| formula | symmetry | theory | result |
|---|---|---|---|
| SrYCuSe2S | Cmcm | r2SCAN meta-GGA | phonon contribution to the entropy (T = 50 K) 26.4 J/(mol K); phonon contribution to the entropy (T = 100 K) 81.6 J/(mol K); phonon contribution to the entropy (T = 200 K) 166.2 J/(mol K); phonon contribution to the entropy (T = 298 K) 221.4 J/(mol K); phonon contribution to the entropy (T = 600 K) 323.4 J/(mol K); phonon contribution to the entropy (T = 1000 K) 399.6 J/(mol K) |
| Hf2InN | R3m | r2SCAN meta-GGA | convex hull distance ΔE_hull 15 meV/atom; cohesive energy 6.10 eV per atom; total DOS at the Fermi energy 0.34 per eV per atom; band value of the electronic specific heat coefficient 3.20 mJ/(mol K²); theoretical density 12.03 g/cc; ΔH_f (incl. SOC) -1.124 eV per atom |
| Ta2MnRu | Fm-3m, cubic | r2SCAN meta-GGA | convex hull distance ΔE_hull 63 meV/atom; cohesive energy 6.58 eV per atom; total DOS at the Fermi energy 0.71 per eV per atom; band value of the electronic specific heat coefficient 6.68 mJ/(mol K²); theoretical density 14.39 g/cc; ΔH_f (incl. SOC) -0.238 eV per atom |
| TaMnP | Pnma, orthorhombic | r2SCAN meta-GGA | convex hull distance ΔE_hull 0.0 meV/atom; cohesive energy 5.64 eV per atom; total DOS at the Fermi energy 0.49 per eV per atom; band value of the electronic specific heat coefficient 3.45 mJ/(mol K²); theoretical density 11.16 g/cc; ΔH_f (incl. SOC) -0.778 eV per atom |
| InSb2Se3 | P-3m1, trigonal | r2SCAN+rVV10 | constant-volume heat capacity at 50 K 73.2 J/(mol K); constant-volume heat capacity at 100 K 118.2 J/(mol K); constant-volume heat capacity at 200 K 140.4 J/(mol K); constant-volume heat capacity at 298 K 145.2 J/(mol K); constant-volume heat capacity at 600 K 148.8 J/(mol K); constant-volume heat capacity at 1000 K 149.4 J/(mol K) |
| Sc2Ag2Ga3 | Cmcm, orthorhombic | r2SCAN meta-GGA | convex hull distance ΔE_hull 86 meV/atom; cohesive energy 3.58 eV per atom; total DOS at the Fermi energy 0.57 per eV per atom; band value of the electronic specific heat coefficient 9.45 mJ/(mol K²); theoretical density 6.55 g/cc |
| Pt8InGa2 | C2/m, monoclinic | r2SCAN meta-GGA | convex hull distance ΔE_hull 80 meV/atom; cohesive energy 5.28 eV per atom; total DOS at the Fermi energy 0.57 per eV per atom; band value of the electronic specific heat coefficient 14.7 mJ/(mol K²); theoretical density 17.57 g/cc; ΔH_f (incl. SOC) -0.377 eV per atom |
| Ti12Zn3Ga | P4/mmm, tetragonal | r2SCAN meta-GGA | convex hull distance ΔE_hull 16 meV/atom; cohesive energy 4.14 eV per atom; total DOS at the Fermi energy 0.87 per eV per atom; band value of the electronic specific heat coefficient 32.6 mJ/(mol K²); theoretical density 5.40 g/cc |